Simulation summary

compound, space group, method, remark, total spin moment [μB/formula unit]
cubic perovskite BaFeO3, -, r2SCAN+U, -, 4.0
Rb2Al2Se3S, C2/c, HSEsol, -, 0.00
Sr3Cu2RuO9, P-3m1, r2SCAN+U, -, 0.00
LaFePoO6, No. 163, r2SCAN+U, -, 0.00
AgCdInSe3, No. 122, r2SCAN+rVV10, -, 0.00
YBrF, No. 129, r2SCAN+rVV10, the magnetic order is undecided, 0.00
BeInAl2AsSe3S, No. 1, DFT-r2SCAN, -, 0.00
LuOF, No. 216, DFT-r2SCAN, -, 0.00
V2SnPtS8, No. 156, r2SCAN+rVV10, another spin order may be lower, 2.00
Nb2MnFe3, P63/mmc, DFT-r2SCAN, -, 2.13
SmIr3B, No. 221, WC, another spin order may be lower, 5.06
Co5Pd, No. 155, DFT-r2SCAN, -, 9.60
Co4AgPd3, R-3m, DFT-PBE, another spin order may be lower, 7.90
HfZrVSe6, No. 156, DFT-HSE06, another spin order may be lower, 1.94
UHf2Hg2, I4/mmm, DFT-r2SCAN, -, 0.00
Ca2MnVO5, No. 46, PBE+U, another spin order may be lower, 6.00
Sr2CuOsO6, No. 87, DFT-r2SCAN, -, 1.0
Cs2NiSe6, No. 12, r2SCAN+rVV10, -, 0.00
C6H18CoHgN4S5Sb2, P-1, r2SCAN+rVV10, -, 0.00
Pd6Tl2B, No. 225, DFT-PBEsol, -, 0.00
double perovskite Sr2CoTeO6, -, DFT-r2SCAN, -, 0.00
TcBr3, No. 59, r2SCAN+rVV10, -, 0.00
Hf3N4, No. 63, DFT-r2SCAN, -, 0.00
W3AsTe5, No. 166, r2SCAN+rVV10, -, 0.00